Crystal & Space group & System & Theory & Remark & Unscreened plasma energy averaged over polarisation directions [eV] & in-plane Drude plasma frequency [eV] & ħω_p,c [eV] & Direction-averaged resistivity scaling figure of merit (ρ$_{0λ}$) [10⁻¹⁶ Ω m²] & Basal-plane resistivity scaling figure of merit (ρ$_{0λ}$) [10⁻¹⁶ Ω m²] & (ρλ)_c [10⁻¹⁶ Ω m²] \\
\hline
Y$_{3}$N$_{2}$ & R$\bar{3}$m & in the Sc$_{3}$N$_{2}$ lattice & PBEsol & doubtful: a control may not isolate what it is meant to, or may not be quite as described & 3.337 & 3.422 & 3.161 & 14.73 & 13.65 & 17.49 \\